formula; symmetry; theory; surface energy [J/m2]
tetragonal HfRh2Sc(213) surface; I4/mmm, No. 139; r2SCAN; 1.73